Task: estimate the GGA-PBEsol result for monoclinic Ta$_2$W$_4$CN$_5$ [#8].
Answer: cell volume V (24 atoms) 247.1 Å³

Task: estimate the GGA-PBEsol result for MgZn4SSe4 [Imm2].
Answer: cell volume V 448.9 Å³ and number of atoms in the cell 20

Task: estimate the r²SCAN result for trigonal Sr$_2$Cu$_3$Fe$_3$O$_8$ [#147].
Answer: unit cell volume 260.3 Å³ and number of formula units Z 1

Q: What does HSE give for monoclinic arsenic pentoxide [#15]?
A: The unit cell volume is 321.7 Å³, the number of atoms in the cell is 28 and the volume per atom is 11.49 Å³.

Task: estimate the r²SCAN result for monoclinic Ba$_3$Hf$_2$ZrP$_6$ [#12].
Answer: volume of the unit cell (Z = 2) 593.1 Å³

Task: estimate the MACE-MPA-0 (machine-learned potential) result for rhombohedral Li$_2$TaVO$_6$ [#146].
Answer: cell volume (hexagonal axes, 30 atoms) 310.5 Å³ and volume per atom 10.35 Å³

Q: What does r2SCAN+D3(BJ)-ATM give for BaSbS2F [P21/c]?
A: The volume of the conventional unit cell is 511.5 Å³ and the number of atoms in the cell is 20.

Task: estimate the r²SCAN result for hexagonal K$_3$Mo$_2$O$_6$F$_3$ [#194].
Answer: unit cell volume 446.0 Å³, number of formula units Z 2 and volume per atom 15.93 Å³

Task: estimate the PET-OMat-S (machine-learned potential) result for IrAl5 [R-3c].
Answer: unit cell volume (hexagonal axes) 547.4 Å³ and number of formula units Z 6

Q: What does r2SCAN+rVV10 give for triclinic Tl$_3$CdSbO$_5$ [#2]?
A: The unit cell volume (Z = 2) is 372.8 Å³ and the volume per atom is 18.64 Å³.

Q: What does PET-OMat-S (machine-learned potential) give for ζ-niobium pentoxide?
A: The unit cell volume is 356.6 Å³ and the number of atoms in the cell is 28.

Task: estimate the PBE+D3(BJ) result for trigonal Hf$_3$V$_2$Se$_8$Te$_2$ [#156].
Answer: cell volume 342.4 Å³ and number of atoms in the cell 15

Q: What does r²SCAN give for rhombohedral Ti$_2$TaNbCo$_8$ [#160]?
A: The unit cell volume (hexagonal axes) is 439.1 Å³ and the number of formula units Z is 3.

Q: What does GGA-PBE give for anatase-type zirconia [#141]?
A: The conventional cell volume (Z = 4) is 175.9 Å³.

Q: What does MACE-MPA-0 (machine-learned potential) give for hexagonal LaFe$_3$Si$_2$ [#191]?
A: The unit cell volume (Z = 1) is 90.25 Å³.

Q: What does SevenNet-l3i5+D3(BJ) (machine-learned potential) give for β-silver aluminate?
A: The volume of the unit cell (Z = 4) is 205.4 Å³.

Task: estimate the LDA result for delta-Er2S3 [P21/m].
Answer: unit cell volume 650.1 Å³, number of atoms in the cell 30 and volume per atom 21.67 Å³

Q: What does r2SCAN+rVV10 give for tetragonal RbGaTe$_2$ [#140]?
A: The volume of the unit cell is 536.8 Å³, the number of atoms in the cell is 16 and the volume per atom is 33.55 Å³.

Task: estimate the HSE result for rhombohedral K$_2$PbMo$_2$O$_8$ [#166].
Answer: cell volume V (hexagonal axes, Z = 3) 667.5 Å³

Q: What does r²SCAN give for monoclinic PtGeAs [#14]?
A: The unit-cell volume (Z = 4) is 218.8 Å³.

Task: estimate the r²SCAN result for hexagonal HfTi$_2$ [#189].
Answer: volume of the unit cell (Z = 2) 114.2 Å³

Q: What does MACE-MPA-0 (machine-learned potential) give for tetragonal HoBi$_2$O$_4$I [#123]?
A: The unit cell volume (8 atoms) is 149.0 Å³.

Task: estimate the GGA-PBEsol result for wolframite-type iron tungstate.
Answer: conventional cell volume (12 atoms) 129.0 Å³

Q: What does r²SCAN give for tetragonal Mn$_2$IrGe [#123]?
A: The cell volume V (Z = 1) is 56.28 Å³ and the volume per atom is 14.07 Å³.

Q: What does r²SCAN give for hexagonal Sc$_3$Mg$_2$Pd$_3$ [#193]?
A: The unit cell volume (16 atoms) is 299.7 Å³.

Q: What does N12 give for monoclinic La$_6$IrRhO$_{14}$ [#12] (remark: doubtful)?
A: The unit cell volume (44 atoms) is 620.8 Å³.

Task: estimate the r2SCAN+rVV10 result for tetragonal MgSn$_4$Te$_5$ [#87].
Answer: conventional cell volume (20 atoms) 614.6 Å³ and volume per atom 30.73 Å³

Q: What does CAM-B3LYP give for tetragonal MgAg$_2$SiSe$_4$ [#121]?
A: The cell volume V is 409.1 Å³ and the number of formula units Z is 2.

Task: estimate the r²SCAN result for Ga2HfO5 [P2/m].
Answer: cell volume 382.4 Å³ and number of atoms in the cell 32

Q: What does PET-OMat-S (machine-learned potential) give for orthorhombic BaSr$_3$Ca$_4$Sb$_4$ [#38]?
A: The conventional cell volume is 860.9 Å³ and the number of formula units Z is 2.

Q: What does r²SCAN give for HfFeGe2 [Pbam]?
A: The unit cell volume is 745.4 Å³ and the number of formula units Z is 12.

Q: What does PET-MAD-S 1.6 (machine-learned potential) give for cubic K$_4$AuCl$_3$ [#221]?
A: The volume of the conventional unit cell (Z = 1) is 260.8 Å³.